First-principles data

We ran r²SCAN+rVV10 on Sn3Te4 in R-3m and found that its ρ_calc is 6.47 g/cm^3, its decomposition energy (negative if stable) is -1 meV atom⁻¹, its cohesion energy is 3.17 eV/atom and its N(EF) is 0.48 per eV per atom.

We ran r²SCAN+rVV10 on Al–Zr–Hf–O glass (23.5 at.% Al, 10.1 at.% Zr, 3.7 at.% Hf and 62.8 at.% O) (remark: a learned potential made the glass) and found that its density d is 4.75 g/cm^3.

We ran r²SCAN+rVV10 on Zn–Mg–Sn–Ga–O glass (25.5 at.% Zn, 9.1 at.% Mg, 7.3 at.% Sn, 3.6 at.% Ga and 54.5 at.% O) (remark: a learned potential made the glass) and found that its volumetric mass density is 5.388 g/cm^3, its modulus of elasticity in tension is 114.056 GPa, its ⟨CN_cation⟩ is 4.578, its average distance between bonded atoms is 2.000 angstrom and its E_form is -1.883 eV/atom.

We ran r²SCAN on Y2TiN3 in Immm and found that its ρ_calc is 5.81 g/cm^3, its decomposition energy (negative if stable) is 156 meV atom⁻¹, its cohesion energy is 6.35 eV/atom and its N(EF) is 0.26 per eV per atom.

When Hf15AgGe16 in Cm is calculated with r²SCAN, the ρ_calc is 11.22 g/cm^3, the decomposition energy (negative if stable) is 60 meV atom⁻¹, the cohesion energy is 5.60 eV/atom and the N(EF) is 0.28 per eV per atom.

When Pd2SiSe4 in I41/amd is calculated with r²SCAN+rVV10, the ρ_calc is 6.32 g/cm^3, the decomposition energy (negative if stable) is 172 meV atom⁻¹, the cohesion energy is 3.76 eV/atom and the N(EF) is 0.35 per eV per atom.

We ran r²SCAN on TiTa in P4/nmm and found that its ρ_calc is 10.66 g/cm^3, its decomposition energy (negative if stable) is 76 meV atom⁻¹, its cohesion energy is 6.25 eV/atom and its N(EF) is 1.25 per eV per atom.

When AgBiRuO4 in P-1 is calculated with r²SCAN+rVV10, the ρ_calc is 8.82 g/cm^3, the decomposition energy (negative if stable) is 51 meV atom⁻¹, the cohesion energy is 4.43 eV/atom and the N(EF) is 0.15 per eV per atom.

When Cu2Zn3O4 in Pca21 is calculated with r²SCAN, the ρ_calc is 5.97 g/cm^3, the decomposition energy (negative if stable) is 38 meV atom⁻¹, the cohesion energy is 3.84 eV/atom and the N(EF) is 0.02 per eV per atom.

When C7H7IN2O in P-1 is calculated with r²SCAN+D3(BJ), the ρ_calc is 2.107 g/cm^3, the mean nearest-neighbour distance is 1.199 angstrom, the lattice parameter along the a axis is 7.617 angstrom, the b is 7.961 angstrom, the unit-cell parameter c is 8.357 angstrom and the I-site bond distance averaged over the first neighbor shell is 2.483 angstrom.

We ran r²SCAN+rVV10 on sulvanite-type Cu3VTe4 in P-43m and found that its ρ_calc is 6.23 g/cm^3, its decomposition energy (negative if stable) is -28 meV atom⁻¹ and its cohesion energy is 3.68 eV/atom.

We ran r²SCAN+rVV10 on BaAgInBi2 in I-4m2 (remark: elastically unstable) and found that its ρ_calc is 8.25 g/cm^3.

When Be3B2 in R-3c is calculated with r²SCAN, the ρ_calc is 2.11 g/cm^3, the cohesion energy is 4.52 eV/atom and the N(EF) is 0.179 per eV per atom.

We ran r²SCAN+rVV10 on GaTe glass (atomic ratio Ga:Te = 21:79) and found that its volumetric mass density is 5.510 g/cm^3, its modulus of elasticity in tension is 21.985 GPa, its average coordination number is 2.745, its average distance between bonded atoms is 2.730 angstrom and its E_form is -0.101 eV/atom.

When PbZnTe2 in P-4m2 is calculated with HSE06, the ρ_calc is 5.895 g/cm^3, the mean nearest-neighbour distance is 2.855 angstrom, the lattice parameter along the a axis is 4.546 angstrom, the unit-cell parameter c is 14.39 angstrom and the mean bond length between the Pb site and its 4 nearest neighbours is 3.122 angstrom.

We ran r²SCAN on YGa5 in Cmmm and found that its ρ_calc is 6.46 g/cm^3.